When Na2ZnSi2O6 (space group Fdd2) is calculated with HSE06, the calculated VBM–CBM gap is 5.89 eV.
We ran r2SCAN + spin-orbit coupling on C15H17N3O4S (space group P21) and found that its valence-band spin splitting is 0.00 meV and its SOC-induced conduction-band spin splitting is 0.00 meV.
We ran r2SCAN on the (10-11) surface of ZrNbC2 (space group R-3m) (ending in half a plane of Zr over C) and found that its average surface stress (f<sub>xx</sub> + f<sub>yy</sub>)/2 (positive in tension) is 0.6 N/m.
When Cr1 F1 O4 Y1 (space group C2/m) is calculated with r2SCAN, the electron polaron coupling constant α is 4.41, the e⁻ polaron binding energy is 262 meV, the polaron mass for electrons is 6.5 mₑ, the Fröhlich α (holes) is 8.81 and the effective longitudinal optical phonon frequency is 56 meV.
When Al3 As4 In1 (space group P-43m) is calculated with r2SCAN, the temperature derivative of the conduction band minimum energy at 300 K without thermal expansion is -0.20 meV/K, the zero-point renormalization of the conduction band minimum at fixed lattice parameters is -31 meV and the phonon-induced CBM shift at T = 300 K in a fixed cell is -76 meV.
When SrLaSi3 (space group Cmcm) is calculated with r2SCAN, the reflectance (λ = 450 nm) is 38 %, the reflectance (λ = 550 nm) is 39 %, the reflectance (λ = 633 nm) is 44 % and the reflectance (λ = 650 nm) is 45 %.
We ran r2SCAN on Ga3 Mn4 V1 (space group P4/mmm) and found that its mean Bader basin volume V<sub>Bader</sub> of V is 12.0 Å3, its mean Bader basin volume V<sub>Bader</sub> of Mn is 13.4 Å3 and its mean Bader basin volume V<sub>Bader</sub> of Ga is 16.1 Å3.
When Ba1 S1 Se1 (space group Cccm) is calculated with r2SCAN+rVV10, the Pugh's ratio B/G is 2.12, the P-wave velocity V<sub>P</sub> is 4.02 km s⁻¹, the transverse elastic wave velocity v<sub>t</sub> is 2.16 km s⁻¹, the Debye velocity is 2.41 km s⁻¹, the θ<sub>Debye</sub> is 230 K and the minimum lattice thermal conductivity κ<sub>min</sub> is 0.47 W m-1 K-1.
We ran r2SCAN+U on Ga2 Mn3 O8 (space group C2/m) and found that its maximum local moment m<sub>max</sub> is 3.29 μ_B, its saturation magnetization is 0.00 T and its energy of the lowest non-ferromagnetic order relative to the ferromagnetic state is -17 meV per magnetic atom.
We ran r2SCAN with HSE06 band edges on a S<sub>As</sub> center in As2 Pt1 Si3 (space group P1) (under growth conditions most conducive to the defect, on the 1a site at (0.94, 0.56, 0.59)) (remark: further charges may be stable) and found that its ΔE<sub>f</sub>(q = +1) with the Fermi energy at the VBM is 0.28 eV and its ΔE<sub>f</sub>(q = 0) with the Fermi energy at the VBM is 1.03 eV.
When Cd1 Rh2 Th1 (space group P4/mmm) is calculated with r2SCAN, the electric field gradient V<sub>zz</sub> at Th is 22.2 ×10²¹ V/m², the asymmetry parameter of the electric field gradient at Th is 0.00, the abs(C<sub>Q</sub>) for Th is 1671 MHz, the highest Th NQR frequency is 501 MHz, the electric field gradient V<sub>zz</sub> at Rh is -7.77 ×10²¹ V/m² and the asymmetry parameter of the electric field gradient at Rh is 0.20.
We ran r2SCAN + spin-orbit coupling on C<sub>6</sub>H<sub>8</sub>K<sub>2</sub>O<sub>8</sub> (space group P2<sub>1</sub>/c) and found that its valence-band spin splitting is 0.00 meV, its α (VB spin splitting) is 0.00 eV Å, its SOC-induced conduction-band spin splitting is 0.00 meV and its linear spin-splitting coefficient of the conduction band is 0.00 eV Å.
When a F1 S2 Sn1 Sr1(100) slab (space group P4/nmm) (3.9 Å thick film) is calculated with HSE06, the calculated VBM–CBM gap is 0.00 eV.
We ran r2SCAN on the P<sub>Si</sub>–Mg<sub>Si</sub> pair in beta-trisilicon tetranitride and found that its lowest calculated energy vs. the NN pair (charge -1, separation 3.89 Å) is 0.66 eV.
When Ca2 Cu1 I2 O2 (space group I4/mmm) is calculated with r2SCAN+rVV10, the E<sub>form</sub> is -1.98 eV/atom.
We ran r2SCAN+U and r2SCAN on hexagonal SrNiO3 (space group P63/mmc) and found that its mean optical dielectric constant is 5.62.
We ran SCAN+rVV10 on Ti8CoPd3 (space group P4/mmm) (+3% biaxial strain in the (110) plane) and found that its calculated VBM–CBM gap is 0.00 eV.
We ran r2SCAN on the (001) surface of Pt3Ge2 (space group Pnma) and found that its surface formation energy is 1.08 J m⁻².
We ran r2SCAN on Ba1 I1 In1 O6 (space group P312) and found that its mean Bader basin volume V<sub>Bader</sub> of Ba is 26.3 Å3, its mean Bader basin volume V<sub>Bader</sub> of In is 12.1 Å3, its mean Bader basin volume V<sub>Bader</sub> of I is 8.5 Å3 and its mean Bader basin volume V<sub>Bader</sub> of O is 16.2 Å3.
We ran r2SCAN on Cu<sub>2</sub>C<sub>5</sub>NH<sub>4</sub>SCl (space group Pc) and found that its ΔE(VB1–VB2) is 0.00 eV.
We ran r2SCAN+rVV10 on YNiBi(110) on top of GaAs(110) and found that its work of separation per unit area is 1.31 J m⁻², its minimum distance across the interface d<sub>min</sub> is 2.36 Å and its interfacial dipole energy is -0.921 eV.
When Ag1 Ir1 Zn6 (space group Pmm2) is calculated with r2SCAN, the DOS(E<sub>F</sub>) is 0.28 per eV per atom.
We ran r2SCAN on Co1 Pt6 Rh1 (space group P4/mmm) and found that its Co 3d partial density of states at the Fermi level per eV per Co atom is 1.68, its Rh 4d partial density of states at the Fermi level per eV per Rh atom is 1.32 and its Pt 5d partial density of states at the Fermi level per eV per Pt atom is 0.78.
We ran LDA on Al1 S2 Sb3 Se2 Te2 (space group Cm) and found that its direction-averaged hole mass m<sub>h</sub> (harmonic mean) is 0.436 mₑ.